DFT results

| Compound | Symmetry | Functional | Net magnetic moment [μB per atom] |
|---|---|---|---|
| Co15Sn(CO3)16 | R-3 | r2SCAN+U | 0.0 |
| monoclinic LiCuCdSiSe₄ | P2₁/c | r2SCAN+rVV10 | 0.0 |
| tetragonal ZrTi₂Ta | P4/mmm | r²SCAN | 0.0 |
| Hf2Au3 | I4/mmm | r2SCAN+rVV10 | 0.0 |